Calculated properties

Crystal	Symmetry	Theory	Result
Ni-Cu compound Ni3Cu	R-3m, No. 166	r²SCAN+SOC	magnetic anisotropy energy density -0.67 MJ/m³; magnetocrystalline anisotropy energy -0.060 meV per magnetic atom; spin magnetization μ₀M 0.58 T
Sr-Mg-La compound Sr4Mg5La	P4/mmm, No. 123	DFT-r2SCAN	calculated E_g 0.0 eV